Simulation summary

zinc blende gallium arsenide by DFT-PBE -> cell volume (Z = 4) 190.1 Å³
Na3P (Immm) by PET-MAD-S 1.6 (machine-learned potential) -> cell volume (Z = 2) 164.2 Å³, volume per atom 20.52 Å³
CdIr4 (R-3m) by DFT-PBEsol -> volume of the conventional unit cell (hexagonal axes, Z = 3) 222.7 Å³
Ga2PSb (P-4m2) by DFT-PBEsol -> volume of the conventional unit cell 95.97 Å³, number of formula units Z 1
Eu6N3Br2F (P-3m1) by r²SCAN+rVV10 -> unit cell volume 242.9 Å³, number of atoms in the cell 12, volume per atom 20.24 Å³
NaBr (Pm-3m) by AM05 -> conventional cell volume (Z = 1) 50.69 Å³
AlCr3 (Pm-3n) by DFT-r2SCAN -> volume of the conventional unit cell (Z = 2) 94.28 Å³
SnSi5 (P3m1) by DFT-r2SCAN -> volume of the conventional unit cell (6 atoms) 134.2 Å³, volume per atom 22.36 Å³